BaMg, (101) film, about 12 Å thick, with La for the outermost Ba
functional: HSEsol+SOC
DOS within ~0.2 eV of EF: 0.892 states/eV per atom

Ta5W2 in R-3m
functional: MS-PBEl
DOS within ~0.2 eV of EF: 0.953 states/eV per atom

Ca2CdNSb in P4/mmm, on the lattice of Ca2ZnNSb
functional: PBEsol
DOS within ~0.2 eV of EF: 0.058 states/eV per atom

Ta4ZnPbC2 in P-6m2
functional: mBEEF
DOS within ~0.2 eV of EF: 0.471 states/eV per atom

ordered Y₂Si₂.₅Ge₀.₅ in C2/m, #12, +1% uniaxial deformation along [001]
functional: r2SCAN
DOS within ~0.2 eV of EF: 0.259 states/eV per atom
total energy per atom referenced to zero strain: 0.750 meV atom⁻¹
applied uniaxial stress (σ > 0 for tension): 1.043 GPa

TiCuZnCd in Pmmm, #47
functional: r2SCAN
DOS within ~0.2 eV of EF: 0.693 states/eV per atom

Mn₃Co in Pm-3m, #221, at the lattice parameters of Mn₃Ir
functional: WC
DOS within ~0.2 eV of EF: 1.455 states/eV per atom
mean Fermi speed: 2.202 10⁵ m/s
degree of spin polarisation around EF: -73.77 %
largest local magnetic moment (spin contribution): 3.824 Bohr magnetons

MoSe2 in P-3m1, on the lattice of NbSe2
functional: r2SCAN+D3(BJ)
DOS within ~0.2 eV of EF: 0.481 states/eV per atom
mean Fermi speed: 3.018 10⁵ m/s

PdAu₆In₂ in C2/m, #12, (010) surface, thickness t = 8.2 Å
functional: HSEsol
remark: doubtful
DOS within ~0.2 eV of EF: 0.238 states/eV per atom

Au₃In₅Sn, (010)-oriented film, ~14 Å thick ({110} of the parent cubic lattice), outermost In replaced by Sb
functional: r2SCAN
remark: doubtful
DOS within ~0.2 eV of EF: 0.343 states/eV per atom

Ir2Al8Ge in C2/m, (010) surface, 14.2 Å film
functional: rev-vdW-DF2
DOS within ~0.2 eV of EF: 0.332 states/eV per atom

Pt2CdCu in P4mm
functional: r2SCAN
DOS within ~0.2 eV of EF: 0.439 states/eV per atom
mean Fermi speed: 7.455 10⁵ m/s
polarization-averaged intraband plasma energy: 6.635 eV
bare in-plane plasma frequency ωp,ab: 6.979 eV
unscreened plasma frequency along c: 5.886 eV
⟨ρλ⟩ (orientational average): 8.754 10⁻¹⁶ Ω m²